monoclinic Gd5C6Cl3 [C2/m, monoclinic], 155Gd Mössbauer parameters by r2SCAN -> average isomer shift relative to the SmPd3 source 0.60 mm/s